DFT-PBEsol gives the Lu-Pd-Al compound LuPdAl (Pnma) a cell volume of 221.9 Å³ and a number of atoms in the cell of 12.
DFT-PBEsol predicts that K2NiF4-type barium orthoplumbate has a cell volume of 247.8 Å³ and a number of formula units Z of 2.
PET-OMat-S (machine-learned potential) gives the strontium cobalt fluoride SrCoF$_{6}$ (R$\bar{3}$m) a cell volume (hexagonal axes, Z = 3) of 306.9 Å³ and a volume per atom of 12.79 Å³.
PET-OMat-S (machine-learned potential) gives the Ti-Ru-Pt-Al compound TiRu$_{2}$PtAl$_{2}$ (Cmmm) a cell volume (12 atoms) of 170.3 Å³.
vdW-DF-C09 predicts that Al$_{3}$InAsSb$_{3}$ (P3m1) has a cell volume of 235.4 Å³ and a number of atoms in the cell of 8.
vdW-DF-cx gives ZrSi$_{3}$C$_{2}$Ge$_{2}$ (P3m1) a cell volume of 244.5 Å³, a number of formula units Z of 2 and a volume per atom of 15.28 Å³.
DFT-r2SCAN predicts that YThAs2 (R-3m) has a cell volume (hexagonal axes, Z = 3) of 311.0 Å³ and a volume per atom of 25.92 Å³.
DFT-HSE06 gives the yttrium gallium bromide YGaBr$_{6}$ (Fm$\bar{3}$m) a cell volume (32 atoms) of 1197 Å³.
DFT-r2SCAN gives BaCaZnSn (F-43m) a cell volume of 508.7 Å³ and a number of atoms in the cell of 16.
r2SCANh gives Ba2B6O9(OH)4 (P21) a cell volume (Z = 2) of 494.0 Å³.
WC predicts that ordered Mg$_{0.5}$Zn$_{0.5}$Ag (P4/mmm) has a cell volume (4 atoms) of 65.30 Å³ and a volume per atom of 16.32 Å³.
r2SCAN+U predicts that CaScPu2O8 (P2) has a cell volume of 164.6 Å³, a number of atoms in the cell of 12 and a volume per atom of 13.72 Å³.
r2SCAN+rVV10 predicts that ZnCd$_{4}$HgTe$_{2}$Se$_{4}$ (C2) has a cell volume of 704.2 Å³ and a number of atoms in the cell of 24.
DFT-r2SCAN gives the thorium iron boride Th$_{2}$FeB$_{10}$ (Pbam) a cell volume (26 atoms) of 264.2 Å³.
r2SCAN+rVV10 gives 1T-palladium ditelluride a cell volume of 73.75 Å³, a number of formula units Z of 1 and a volume per atom of 24.58 Å³.
DFT-PBEsol gives the Ag-Ni compound AgNi (Pm$\bar{3}$m) a cell volume of 26.92 Å³ and a number of formula units Z of 1.
DFT-r2SCAN predicts that Ca$_{3}$Si$_{8}$P$_{14}$ (P2$_{1}$/c) has a cell volume (50 atoms) of 1032 Å³.
DFT-PBEsol predicts that Y$_{2}$CaGeO$_{6}$ (R$\bar{3}$) has a cell volume (hexagonal axes) of 374.4 Å³ and a number of atoms in the cell of 30.
DFT-r2SCAN predicts that beta-silicon nitride has a cell volume of 145.6 Å³ and a number of atoms in the cell of 14.
DFT-r2SCAN predicts that double perovskite RuYbSr$_{2}$O$_{6}$ has a cell volume of 267.8 Å³ and a number of formula units Z of 2.
PET-OMat-S (machine-learned potential) predicts that LuScFe4O8 (C2/m) (remark: not the ground state) has a cell volume (Z = 2) of 346.2 Å³.
DFT-r2SCAN predicts that the Sr-Cu-Ga compound SrCuGa (P$\bar{6}$2m) has a cell volume of 197.5 Å³, a number of formula units Z of 3 and a volume per atom of 21.94 Å³.
r2SCAN+U gives Rb2NaCeF6 (I4/m) a cell volume of 366.8 Å³, a number of atoms in the cell of 20 and a volume per atom of 18.34 Å³.
DFT-PBEsol gives the scandium aluminum nitride Sc$_{3}$Al$_{2}$N$_{5}$ (Immm) a cell volume of 202.5 Å³ and a number of formula units Z of 2.